Compound; Space group; Theory; E_above_hull [meV atom⁻¹]; Density ρ [g/cm3]
hexagonal B2 Ce3 Cl3 O6; P6_3/m; r2SCAN+U; 8; 4.98